DFT results

[r2SCAN+rVV10] hexagonal In2S5Zn2 (P63mc, hexagonal): work function difference ΔΦ between the two faces of the monolayer = 3.65 eV, layer thickness z_max − z_min from atomic coordinates = 12.60 Å, layer strain upon isolation from the bulk = -0.4 %, bulk interlayer spacing = 15.16 Å, shortest interlayer contact = 3.32 Å